W (tungsten), +2.25% uniaxial strain along [110], other dimensions held | GGA-PBEsol | λe-ph: 0.304 | electron mean free path at 300 K: 16.29 nm [lab value: unstrained W (Im-3m): electron–phonon coupling constant 0.28 (by McMillan's formula)]
cubic RuZrK₂O₆ [Fm3̄m, cubic] | r²SCAN | λe-ph: 0.163 | electron mean free path at 300 K: 10.18 nm